Simulation summary

DFT-PBEsol gives CeCoNiSb2 in P4/nmm a ρ$_{calc}$ of 8.927 g/cm³, an average nearest-neighbour interatomic distance of 2.618 Å, an a of 4.386 Å, a lattice constant c of 9.691 Å and a mean first-shell distance at the Sb site of 2.495 Å.